r2SCAN meta-GGA gives Ca2ScRuO6 (P21/c, No. 14) a total magnetic moment of 0.00 μB per formula unit.
r2SCAN+rVV10 gives Tl3Sc2CrSe6 (C2/m, No. 12) a total magnetic moment of 0.00 μB per formula unit.
r2SCAN meta-GGA predicts that La2V2N5 (P1, No. 1) has a total magnetic moment of 0.00 μB per formula unit.
r2SCAN+U predicts that Ni2ScNbO6 (Pc, No. 7) has a total magnetic moment of 0.00 μB per formula unit.
r2SCAN meta-GGA predicts that PtCu3Be4 (Im-3m, No. 229) has a total magnetic moment of 0.00 μB per formula unit.
r2SCAN meta-GGA gives Rb9Rh2O9 (C2/m, No. 12) a total magnetic moment of 0.00 μB per formula unit.
r2SCAN meta-GGA predicts that LiTaO3 (Pnna, No. 52) has a total magnetic moment of 0.00 μB per formula unit.
r2SCANh predicts that Ag11Hg6InGe6S24 (P1, No. 1) has a total magnetic moment of 0.00 μB per formula unit.
DFT (PBEsol) gives RuNbO4 (Cmmm, No. 65) a total magnetic moment of 0.40 μB per formula unit.
r2SCAN meta-GGA gives CeHf3N4 (I4/mmm, No. 139) a total magnetic moment of 0.00 μB per formula unit.
SCAN predicts that B2 HoRh (remark: 4f moments left out) has a total magnetic moment of 0.00 μB per formula unit.
r2SCAN meta-GGA gives Pb3WO6 (C2, No. 5) a total magnetic moment of 0.00 μB per formula unit.
BLYP predicts that KLa2RuO6 (C2/m, No. 12) (remark: not the ground state) has a total magnetic moment of 3.0 μB per formula unit.
DFT (PBE) gives Co8NiB2Si4 (I-42m, No. 121) a total magnetic moment of 1.67 μB per formula unit.
DFT (PBE) gives RuPt2NiSi4 (Pm, No. 6) a total magnetic moment of 0.00 μB per formula unit.
r2SCAN meta-GGA predicts that Pd3S8 (R-3, No. 148) has a total magnetic moment of 0.00 μB per formula unit.